Simulation summary

Ag3InSn2 (space group #191) was studied in MACE-MPA-0 (machine-learned potential), where its isotropic shear modulus μ (Hill approximation) equals 9.83 GPa, its isotropic Young's modulus in the Voigt–Reuss–Hill (VRH) scheme equals 27.56 GPa, its C11 equals 72.62 GPa, its C12 equals 39.41 GPa, its C13 equals 36.81 GPa and its C33 equals 53.83 GPa.